Calculated properties

Calculations on the (131) surface of Ti3P (Cmcm) with PBEsol yield a workfunction of 3.71 eV.
With r2SCAN+rVV10 with HSE06 band edges, we obtain for B2 SmRh(111) on a hexagonal WSe₂(0001) substrate (remark: this method failed a lab check: a barrier's change between two metals on one substrate; 4f levels left out) a Schottky barrier Φn of 0.456 eV and a Schottky barrier Φp of 0.959 eV.
With r2SCAN, we obtain for monoclinic Ba₃In₂Al₂ (C2/m, No. 12) an average volume per atom of 36.7 Å^3/atom.
Calculations on monoclinic Ti₄VZn (C2/m, No. 12) with r2SCAN yield a 11 component of the elastic stiffness tensor in Voigt notation of 154 GPa, a 12 component of the elastic stiffness tensor in Voigt notation of 107 GPa, a 13 component of the elastic stiffness tensor in Voigt notation of 82.2 GPa, a 22 component of the elastic stiffness tensor in Voigt notation of 174 GPa, a 23 component of the elastic stiffness tensor in Voigt notation of 76.9 GPa and a 33 component of the elastic stiffness tensor in Voigt notation of 188 GPa.
With r2SCAN+rVV10, we obtain for orthorhombic BaGdCuSe₃ (Cmcm, No. 63) a CBM effective mass of 0.61 m0.
Calculations on tetragonal Sc₃Co₂Cu (P4/mmm, No. 123) with r2SCAN yield a mass density of 5.44 g/cm³.
With r2SCAN+rVV10, we obtain for β-Ta₂N(101̄0) on top of monoclinic HfZrO₄(001) [ferroelectric hafnia (100)] a shortest distance across the interface of 2.07 Å and an interface dipole barrier of -0.157 eV.
Calculations on tetragonal FePt₆In (P4/mmm, No. 123) with r2SCAN yield a (ρλ)_max (worst transport axis) of 16.3 ×10⁻¹⁶ Ω m².
With r2SCAN+rVV10, we obtain for tetragonal ZnSnAs₂(110) on top of tetragonal BaTiO₃(100), lattice match 3 a work of separation of 0.654 J/m², a shortest distance across the interface of 2.06 Å and an interface dipole barrier of 0.0166 eV.
Calculations on orthorhombic AgTaMoS₄ (Cmcm, No. 63) with r2SCAN+rVV10 yield a theoretical band gap of 0.45 eV.
Calculations on cubic FeRh₂Ge (Fm3̄m, No. 225) with LDA yield an E_form of -0.23 eV per atom.
With r2SCAN, we obtain for orthorhombic CaYNi₂ (Amm2, No. 38) an electronic DOS at the Fermi energy of 0.61 per eV per atom.
Calculations on a hafnium–vacancy defect pair (HfSi–VSi) in beta-silicon nitride (P6₃/m, No. 176) with PBE0 (remark: Hf_Si–v_Si(0) can rearrange into a lower defect; the host may rearrange around Hf_Si–v_Si(0); the host may rearrange around Hf_Si–v_Si(-1); Hf_Si–v_Si can rearrange into a lower defect) yield a (0/1-) CTL above the VBM of 1.88 eV.
Calculations on hexagonal Ho₆CoBi₂ (P6̄2m, No. 189) with r2SCAN+rVV10 yield an absolute value of eQV_zz/h at the bismuth nucleus of 55.8 MHz and a highest NQR transition frequency for Bi of 9.30 MHz.
With r2SCAN+rVV10, we obtain for orthorhombic SrAs₂ (Pnma, No. 62) an electric field gradient Vzz at Sr of -1.73 ×10²¹ V/m², an electric field gradient asymmetry η at the strontium nucleus of 0.76, an absolute value of eQV_zz/h at the strontium nucleus of 12.8 MHz and a highest NQR transition frequency for Sr of 2.03 MHz.
With vdW-DF3-opt2, we obtain for TiSiTe (P4/nmm) (remark: doubtful: it relaxed to a cell whose proportions differ from the given one's by over 8%) a DOS within ~0.4 eV of EF of 0.348 states/eV per atom.
With r2SCAN, we obtain for orthorhombic Pt₃V₂Se₈ (Pbam, No. 55) a K/μ of 1.90, a compressional wave velocity of 2.76 km s⁻¹, a speed of sound (transverse waves) of 1.53 km s⁻¹, a Debye-averaged speed of sound of 1.71 km s⁻¹, a TD of 181 K and a κ_min of 0.41 W/m·K.
Calculations on monoclinic Ca₂LaInTe₄ (P2/m, No. 10) with r2SCAN+rVV10 yield an imaginary part of the interband dielectric function at 0.5 eV of 0.05, an imaginary part of the interband dielectric function at 0.75 eV of 0.24, an imaginary part of the interband dielectric function at 1 eV of 0.28, an imaginary part of the interband dielectric function at 1.25 eV of 0.17, an imaginary part of the interband dielectric function at 1.5 eV of 0.56 and an imaginary part of the interband dielectric function at 2 eV of 2.9.
Calculations on an aluminum-on-sulfur antisite (AlS) in orthorhombic strontium thioaluminate (Fddd, No. 70) (site multiplicity 32, Wyckoff letter h, frac. coords 0.0 0.25 0.67) with HSE06 (remark: further charges may be stable) yield a (1-/2-) CTL above the VBM of 3.81 eV, a (1-/2-) CTL below the CBM of 1.01 eV, a (2-/3-) CTL above the VBM of 4.70 eV and a (2-/3-) CTL below the CBM of 0.11 eV.
With HSE06, we obtain for a potassium interstitial defect (Kᵢ) in α-quartz silica (P3₂21, No. 154) a net magnetic moment of the defect with charge +1 of 0 μB.
With HSE06, we obtain for tetragonal Na₂CaPaF₈ (I4̄m2, No. 119) a theoretical minimum direct band gap of 3.25 eV.
As measured, Zn2GeO4 (R-3) has a refractive index of 1.769 (at 589 nm, middle principal value). With HSE06, we obtain for Zn2GeO4 (R-3) an electronic dielectric constant of 3.07, a n of 1.75, a refractive index anisotropy (Δn) of 0.033, an optical reflectivity at photon energies below Eg of 0.075 and a high-frequency polarizability α∞ of 9.05 Å³ per formula unit.
With r2SCAN+rVV10 with HSE06 band edges, we obtain for cubic GeTe(110) on a tetragonal CuAlS₂(110) substrate a valence band lineup (film measured from the substrate) of 1.24 eV and a conduction band lineup (film measured from the substrate) of -1.61 eV.
Calculations on monoclinic Ba₃In₂As₂P₂ (Cm, No. 8) (+0.75% equibiaxial strain in (001)) with HSE06 yield a theoretical lowest direct band-gap energy E_dir of 1.065 eV, an energy relative to the unstrained structure of 0.559 meV/atom and an average in-plane normal stress (+ tensile, − compressive) of 0.499 GPa.